When Na6FeBr6Cl2 (Fm-3m) is calculated with r2SCAN+U+rVV10, the density-of-states mass of conduction electrons is 15 mₑ, the Nc at room temperature is 1.4e+21 per cm³, the separation between the lowest conduction band and the next one of the same spin is 0.22 eV, the density-of-states mass md* for holes is 14 mₑ, the valence-band effective DOS at room temperature is 1.3e+21 per cm³ and the ΔE to next VB (same spin) is 0.14 eV.